DFT results

Formula & Space group & Theory & Result \\
\hline
Ba$_{4}$OSe$_{2}$S & No. 74 & r2SCAN+rVV10 & S NQCC (absolute value) 1.60 MHz; maximum sulfur nuclear quadrupole resonance (NQR) frequency 0.892 MHz \\
ilmenite-type magnesium metagermanate & - & r2SCAN meta-GGA & Ge NQCC (absolute value) 8.57 MHz; maximum germanium nuclear quadrupole resonance (NQR) frequency 1.43 MHz; electric field gradient V$_{zz}$ at O -7.38 ×10²¹ V/m²; oxygen electric field gradient (EFG) asymmetry parameter 0.71; O NQCC (absolute value) 4.57 MHz; maximum oxygen nuclear quadrupole resonance (NQR) frequency 1.27 MHz \\
Mn$_{2}$ZnC & No. 194 & r2SCAN meta-GGA & Zn NQCC (absolute value) 20.0 MHz; maximum zinc nuclear quadrupole resonance (NQR) frequency 6.01 MHz; electric field gradient V$_{zz}$ at C 0.42 ×10²¹ V/m²; carbon electric field gradient (EFG) asymmetry parameter 0.00 \\
SrMgPt & No. 129 & r2SCAN meta-GGA & Mg NQCC (absolute value) 1.19 MHz; maximum magnesium nuclear quadrupole resonance (NQR) frequency 0.356 MHz \\
AlAsSe$_{4}$ & No. 15 & r2SCAN+rVV10 & As NQCC (absolute value) 9.69 MHz; maximum arsenic nuclear quadrupole resonance (NQR) frequency 4.97 MHz \\
Nb$_{2}$Ni$_{3}$B$_{2}$ & No. 65 & r2SCAN meta-GGA & B NQCC (absolute value) 0.104 MHz; maximum boron nuclear quadrupole resonance (NQR) frequency 0.055 MHz \\
Cs2Ag2VTe4 & C222 & r2SCAN+rVV10 & V NQCC (absolute value) 4.77 MHz; maximum vanadium nuclear quadrupole resonance (NQR) frequency 1.02 MHz; electric field gradient V$_{zz}$ at Te 7.51 ×10²¹ V/m²; tellurium electric field gradient (EFG) asymmetry parameter 0.59 \\
Ba$_{3}$MnRu$_{2}$O$_{9}$ & No. 164 & r2SCAN+U & Ru NQCC (absolute value) 6.31 MHz; maximum ruthenium nuclear quadrupole resonance (NQR) frequency 1.89 MHz \\
Y$_{3}$MgIn$_{2}$ & No. 65 & r2SCAN meta-GGA & In NQCC (absolute value) 51.6 MHz; maximum indium nuclear quadrupole resonance (NQR) frequency 8.55 MHz \\
LaRu$_{2}$As$_{2}$ & No. 139 & r2SCAN meta-GGA & Ru NQCC (absolute value) 17.4 MHz; maximum ruthenium nuclear quadrupole resonance (NQR) frequency 5.21 MHz; electric field gradient V$_{zz}$ at As 4.85 ×10²¹ V/m²; arsenic electric field gradient (EFG) asymmetry parameter 0.00; As NQCC (absolute value) 36.5 MHz; maximum arsenic nuclear quadrupole resonance (NQR) frequency 18.2 MHz \\
Mo$_{2}$IrB$_{2}$ & No. 127 & r2SCAN meta-GGA & B NQCC (absolute value) 0.187 MHz; maximum boron nuclear quadrupole resonance (NQR) frequency 0.104 MHz \\
BaAc$_{2}$MnS$_{5}$ & No. 140 & r2SCAN+rVV10 & Mn NQCC (absolute value) 24.0 MHz; maximum manganese nuclear quadrupole resonance (NQR) frequency 7.19 MHz; electric field gradient V$_{zz}$ at Ac -11.4 ×10²¹ V/m²; actinium electric field gradient (EFG) asymmetry parameter 0.27 \\
K2NiF4-type Ba$_{2}$RuO$_{4}$ & - & r2SCAN meta-GGA & Ru NQCC (absolute value) 67.9 MHz; maximum ruthenium nuclear quadrupole resonance (NQR) frequency 20.4 MHz \\
Na$_{2}$HfWO$_{6}$ & No. 148 & r2SCAN meta-GGA & Hf NQCC (absolute value) 238 MHz; maximum hafnium nuclear quadrupole resonance (NQR) frequency 51.0 MHz; electric field gradient V$_{zz}$ at W 1.25 ×10²¹ V/m²; tungsten electric field gradient (EFG) asymmetry parameter 0.00; electric field gradient V$_{zz}$ at O 1.74 ×10²¹ V/m²; oxygen electric field gradient (EFG) asymmetry parameter 0.34 \\
monoclinic LaGeO3Cl & C2/m & r2SCAN meta-GGA & Ge NQCC (absolute value) 61.5 MHz; maximum germanium nuclear quadrupole resonance (NQR) frequency 10.2 MHz; electric field gradient V$_{zz}$ at Cl -1.02 ×10²¹ V/m²; chlorine electric field gradient (EFG) asymmetry parameter 0.92; Cl NQCC (absolute value) 2.02 MHz; maximum chlorine nuclear quadrupole resonance (NQR) frequency 1.14 MHz \\
NbVCu$_{2}$Si$_{4}$ & No. 99 & r2SCAN meta-GGA & V NQCC (absolute value) 3.58 MHz; maximum vanadium nuclear quadrupole resonance (NQR) frequency 0.768 MHz; electric field gradient V$_{zz}$ at Cu 1.80 ×10²¹ V/m²; copper electric field gradient (EFG) asymmetry parameter 0.03; Cu NQCC (absolute value) 9.55 MHz; maximum copper nuclear quadrupole resonance (NQR) frequency 4.78 MHz \\